Simulation summary

When InV4GeC2 (space group P-6m2) is calculated with r2SCAN meta-GGA, the bulk modulus is 182 GPa.

We ran r2SCAN+rVV10 on CaCoSi (space group P4/nmm) and found that its bulk modulus is 47 GPa.